Calculated properties

Compound & Symmetry & Functional & Cell length a [Å] & Lattice parameter c [Å] & Density [g cm⁻³] & Average nearest-neighbor distance ⟨dNN⟩ [Å] \\
\hline
CaY2Te3 & P-3m1 & r²SCAN & 4.416 & 10.74 & 5.498 & 3.095 \\